Computed values

Crystal, Space group, System, Theory, Remark, Result
CSi, #186, hole carriers, r2SCAN+SOC, -, Seebeck coefficient at 600 K and a carrier concentration of 1e+21 cm⁻³ 121 μV K⁻¹
BiSbS3, Pnma, holes, HSE06+SOC, -, Seebeck coefficient at 600 K and a carrier concentration of 1e+18 cm⁻³ 722 μV K⁻¹; Seebeck coefficient at 600 K and a carrier concentration of 1e+19 cm⁻³ 524 μV K⁻¹; Seebeck coefficient at 600 K and a carrier concentration of 1e+20 cm⁻³ 326 μV K⁻¹; Seebeck coefficient at 600 K and a carrier concentration of 1e+21 cm⁻³ 139 μV K⁻¹
α-YSF, P4/nmm, electrons, r2SCAN+SOC, -, Seebeck coefficient at 600 K and a carrier concentration of 1e+18 cm⁻³ -483 μV K⁻¹; Seebeck coefficient at 600 K and a carrier concentration of 1e+19 cm⁻³ -287 μV K⁻¹; Seebeck coefficient at 600 K and a carrier concentration of 1e+20 cm⁻³ -116 μV K⁻¹
K2SbF5, Cmcm, holes, HSE06+SOC, "The holes are so heavy that they may hop rather than move in bands, which the calculation assumes", Seebeck coefficient at 600 K and a carrier concentration of 1e+18 cm⁻³ 794 μV K⁻¹; Seebeck coefficient at 600 K and a carrier concentration of 1e+19 cm⁻³ 595 μV K⁻¹; Seebeck coefficient at 600 K and a carrier concentration of 1e+20 cm⁻³ 397 μV K⁻¹; Seebeck coefficient at 600 K and a carrier concentration of 1e+21 cm⁻³ 196 μV K⁻¹
antiferrodistortive O3SrTi, -, CB electrons, HSE06+SOC, -, Seebeck coefficient at 600 K and a carrier concentration of 1e+18 cm⁻³ -698 μV K⁻¹; Seebeck coefficient at 600 K and a carrier concentration of 1e+19 cm⁻³ -500 μV K⁻¹; Seebeck coefficient at 600 K and a carrier concentration of 1e+20 cm⁻³ -305 μV K⁻¹; Seebeck coefficient at 600 K and a carrier concentration of 1e+21 cm⁻³ -131 μV K⁻¹
rubidium vanadium oxide RbVO3, #57, CB electrons, HSE06+SOC, "The electrons are so heavy that they may hop rather than move in bands, which the calculation assumes", Seebeck coefficient at 600 K and a carrier concentration of 1e+18 cm⁻³ -814 μV K⁻¹; Seebeck coefficient at 600 K and a carrier concentration of 1e+19 cm⁻³ -616 μV K⁻¹; Seebeck coefficient at 600 K and a carrier concentration of 1e+20 cm⁻³ -418 μV K⁻¹; Seebeck coefficient at 600 K and a carrier concentration of 1e+21 cm⁻³ -223 μV K⁻¹
zinc indium aluminum fluoride ZnInAlF6, #74, hole carriers, HSE06+SOC, "The holes are so heavy that they may hop rather than move in bands, which the calculation assumes", Seebeck coefficient at 600 K and a carrier concentration of 1e+18 cm⁻³ 808 μV K⁻¹; Seebeck coefficient at 600 K and a carrier concentration of 1e+19 cm⁻³ 609 μV K⁻¹; Seebeck coefficient at 600 K and a carrier concentration of 1e+20 cm⁻³ 410 μV K⁻¹; Seebeck coefficient at 600 K and a carrier concentration of 1e+21 cm⁻³ 207 μV K⁻¹
H6K2N3Na, #84, hole carriers, r2SCAN+SOC, "The holes are so heavy that they may hop rather than move in bands, which the calculation assumes", Seebeck coefficient at 600 K and a carrier concentration of 1e+18 cm⁻³ 800 μV K⁻¹; Seebeck coefficient at 600 K and a carrier concentration of 1e+19 cm⁻³ 601 μV K⁻¹; Seebeck coefficient at 600 K and a carrier concentration of 1e+20 cm⁻³ 403 μV K⁻¹; Seebeck coefficient at 600 K and a carrier concentration of 1e+21 cm⁻³ 208 μV K⁻¹
strontium bismuth oxide SrBiO3, #12, CB electrons, r2SCAN+SOC, "The undoped crystal's own electrons and holes change the coefficient by 10 μV/K or more up to 10¹⁸ per cm³ at 600 K and up to 10¹⁹ at 900 K, and the second set's often at heavier doping and lower temperature too. Those values hang on the gap, and on giving electrons and holes the same relaxation time. r2SCAN usually makes a gap too narrow. HSE06 gives these bands a gap of 0.97 eV", Seebeck coefficient at 600 K and a carrier concentration of 1e+18 cm⁻³ -411 μV K⁻¹; Seebeck coefficient at 600 K and a carrier concentration of 1e+19 cm⁻³ -297 μV K⁻¹; Seebeck coefficient at 600 K and a carrier concentration of 1e+20 cm⁻³ -140 μV K⁻¹; Seebeck coefficient at 600 K and a carrier concentration of 1e+21 cm⁻³ -61 μV K⁻¹
Cl2CsKO8, #166, CB electrons, r2SCAN+SOC, -, Seebeck coefficient at 600 K and a carrier concentration of 1e+18 cm⁻³ -511 μV K⁻¹; Seebeck coefficient at 600 K and a carrier concentration of 1e+19 cm⁻³ -315 μV K⁻¹; Seebeck coefficient at 600 K and a carrier concentration of 1e+20 cm⁻³ -137 μV K⁻¹
GeS4Sc2, #62, CB electrons, HSE06+SOC, -, Seebeck coefficient at 600 K and a carrier concentration of 1e+18 cm⁻³ -646 μV K⁻¹; Seebeck coefficient at 600 K and a carrier concentration of 1e+19 cm⁻³ -448 μV K⁻¹; Seebeck coefficient at 600 K and a carrier concentration of 1e+20 cm⁻³ -258 μV K⁻¹; Seebeck coefficient at 600 K and a carrier concentration of 1e+21 cm⁻³ -98 μV K⁻¹
barium calcium indium arsenide Ba2CaIn2As4, #12, CB electrons, r2SCAN+SOC, "The undoped crystal's own electrons and holes change the coefficient by 10 μV/K or more up to 10¹⁸ per cm³ at 600 K and up to 10¹⁹ at 900 K, and the second set's often at heavier doping and lower temperature too. Those values hang on the gap, and on giving electrons and holes the same relaxation time. r2SCAN usually makes a gap too narrow. HSE06 gives these bands a gap of 0.76 eV", Seebeck coefficient at 600 K and a carrier concentration of 1e+18 cm⁻³ -361 μV K⁻¹; Seebeck coefficient at 600 K and a carrier concentration of 1e+19 cm⁻³ -303 μV K⁻¹; Seebeck coefficient at 600 K and a carrier concentration of 1e+20 cm⁻³ -153 μV K⁻¹; Seebeck coefficient at 600 K and a carrier concentration of 1e+21 cm⁻³ -34 μV K⁻¹
strontium silver tin sulfide SrAg2SnS4, #23, hole carriers, HSE06+SOC, -, Seebeck coefficient at 600 K and a carrier concentration of 1e+18 cm⁻³ 486 μV K⁻¹; Seebeck coefficient at 600 K and a carrier concentration of 1e+19 cm⁻³ 291 μV K⁻¹; Seebeck coefficient at 600 K and a carrier concentration of 1e+20 cm⁻³ 120 μV K⁻¹
thortveitite (O7Sc2Si2), #12, CB electrons, r2SCAN+SOC, -, Seebeck coefficient at 600 K and a carrier concentration of 1e+18 cm⁻³ -680 μV K⁻¹; Seebeck coefficient at 600 K and a carrier concentration of 1e+19 cm⁻³ -482 μV K⁻¹; Seebeck coefficient at 600 K and a carrier concentration of 1e+20 cm⁻³ -287 μV K⁻¹; Seebeck coefficient at 600 K and a carrier concentration of 1e+21 cm⁻³ -116 μV K⁻¹
cesium telluride Cs2Te2, #55, hole carriers, r2SCAN+SOC, "The undoped crystal's own electrons and holes change the coefficient by 10 μV/K or more up to 10¹⁸ per cm³ at 900 K, and the second set's often at heavier doping and lower temperature too. Those values hang on the gap, and on giving electrons and holes the same relaxation time. r2SCAN usually makes a gap too narrow. HSE06 gives these bands a gap of 1.74 eV", Seebeck coefficient at 600 K and a carrier concentration of 1e+18 cm⁻³ 651 μV K⁻¹; Seebeck coefficient at 600 K and a carrier concentration of 1e+19 cm⁻³ 454 μV K⁻¹; Seebeck coefficient at 600 K and a carrier concentration of 1e+20 cm⁻³ 268 μV K⁻¹; Seebeck coefficient at 600 K and a carrier concentration of 1e+21 cm⁻³ 132 μV K⁻¹
Ba3CaGe2O6, #164, CB electrons, HSE06+SOC, -, Seebeck coefficient at 600 K and a carrier concentration of 1e+18 cm⁻³ -707 μV K⁻¹; Seebeck coefficient at 600 K and a carrier concentration of 1e+19 cm⁻³ -509 μV K⁻¹; Seebeck coefficient at 600 K and a carrier concentration of 1e+20 cm⁻³ -314 μV K⁻¹; Seebeck coefficient at 600 K and a carrier concentration of 1e+21 cm⁻³ -138 μV K⁻¹
B6GaO12PZn3, #160, hole carriers, HSE06+SOC, -, Seebeck coefficient at 600 K and a carrier concentration of 1e+18 cm⁻³ 816 μV K⁻¹; Seebeck coefficient at 600 K and a carrier concentration of 1e+19 cm⁻³ 618 μV K⁻¹; Seebeck coefficient at 600 K and a carrier concentration of 1e+20 cm⁻³ 419 μV K⁻¹; Seebeck coefficient at 600 K and a carrier concentration of 1e+21 cm⁻³ 217 μV K⁻¹
AsCdPSn, #160, CB electrons, HSE06+SOC, -, Seebeck coefficient at 600 K and a carrier concentration of 1e+18 cm⁻³ -35 μV K⁻¹; Seebeck coefficient at 600 K and a carrier concentration of 1e+19 cm⁻³ -68 μV K⁻¹; Seebeck coefficient at 600 K and a carrier concentration of 1e+20 cm⁻³ -61 μV K⁻¹
C4H6N11NaO2, #15, hole carriers, HSE06+SOC, -, Seebeck coefficient at 600 K and a carrier concentration of 1e+18 cm⁻³ 701 μV K⁻¹; Seebeck coefficient at 600 K and a carrier concentration of 1e+19 cm⁻³ 502 μV K⁻¹; Seebeck coefficient at 600 K and a carrier concentration of 1e+20 cm⁻³ 305 μV K⁻¹; Seebeck coefficient at 600 K and a carrier concentration of 1e+21 cm⁻³ 112 μV K⁻¹
barium oxide BaO2, #64, CB electrons, r2SCAN+SOC, -, Seebeck coefficient at 600 K and a carrier concentration of 1e+18 cm⁻³ -776 μV K⁻¹; Seebeck coefficient at 600 K and a carrier concentration of 1e+19 cm⁻³ -577 μV K⁻¹; Seebeck coefficient at 600 K and a carrier concentration of 1e+20 cm⁻³ -379 μV K⁻¹; Seebeck coefficient at 600 K and a carrier concentration of 1e+21 cm⁻³ -184 μV K⁻¹
NbRuP, Pnma, holes, HSE06+SOC, -, Seebeck coefficient at 600 K and a carrier concentration of 1e+18 cm⁻³ -6 μV K⁻¹; Seebeck coefficient at 600 K and a carrier concentration of 1e+19 cm⁻³ -6 μV K⁻¹; Seebeck coefficient at 600 K and a carrier concentration of 1e+20 cm⁻³ -5 μV K⁻¹; Seebeck coefficient at 600 K and a carrier concentration of 1e+21 cm⁻³ 1 μV K⁻¹
GeSe2, Ibam, holes, HSE06+SOC, -, Seebeck coefficient at 600 K and a carrier concentration of 1e+18 cm⁻³ 630 μV K⁻¹; Seebeck coefficient at 600 K and a carrier concentration of 1e+19 cm⁻³ 435 μV K⁻¹; Seebeck coefficient at 600 K and a carrier concentration of 1e+20 cm⁻³ 263 μV K⁻¹; Seebeck coefficient at 600 K and a carrier concentration of 1e+21 cm⁻³ 136 μV K⁻¹
BaP2O6, P212121, holes, HSE06+SOC, "The holes are so heavy that they may hop rather than move in bands, which the calculation assumes", Seebeck coefficient at 600 K and a carrier concentration of 1e+18 cm⁻³ 792 μV K⁻¹; Seebeck coefficient at 600 K and a carrier concentration of 1e+19 cm⁻³ 594 μV K⁻¹; Seebeck coefficient at 600 K and a carrier concentration of 1e+20 cm⁻³ 395 μV K⁻¹; Seebeck coefficient at 600 K and a carrier concentration of 1e+21 cm⁻³ 195 μV K⁻¹
indium telluride In2Te3, #9, CB electrons, r2SCAN+SOC, "The undoped crystal's own electrons and holes change the coefficient by 10 μV/K or more up to 10¹⁸ per cm³ at 900 K, and the second set's often at heavier doping and lower temperature too. Those values hang on the gap, and on giving electrons and holes the same relaxation time. r2SCAN usually makes a gap too narrow. HSE06 gives these bands a gap of 1.03 eV", Seebeck coefficient at 600 K and a carrier concentration of 1e+18 cm⁻³ -395 μV K⁻¹; Seebeck coefficient at 600 K and a carrier concentration of 1e+19 cm⁻³ -234 μV K⁻¹; Seebeck coefficient at 600 K and a carrier concentration of 1e+20 cm⁻³ -167 μV K⁻¹; Seebeck coefficient at 600 K and a carrier concentration of 1e+21 cm⁻³ -100 μV K⁻¹